Computed values

compound; space group; method; volume of the unit cell [Å³]; number of formula units Z
BeCuHgS3; #44; r2SCAN; 224.3; 2